DFT results

| Crystal | Space group | Method | Result |
|---|---|---|---|
| VHfSi | I4/mmm, No. 139 | r2SCAN | shear modulus 77.3 GPa; Young's modulus 198 GPa; Poisson ratio 0.28; density ρ 8.95 g/cc; modulus of hydrostatic compression 150 GPa |
| BaBS$_{3}$ | P1, No. 1 | r2SCAN | shear modulus 12 GPa; Young's modulus 32 GPa |